Computed values

CaLa₂PdPt₂Sn₃ (Amm2, orthorhombic); r²SCAN; 44 component of the elastic stiffness tensor in Voigt notation 43.6 GPa; 55 component of the elastic stiffness tensor in Voigt notation 42.2 GPa; 66 component of the elastic stiffness tensor in Voigt notation 54.1 GPa
YIrGaAl4 (P4/mmm); r²SCAN; L* 76; a* coordinate in CIELAB color space -1; b* -2; CIELAB chroma C* 2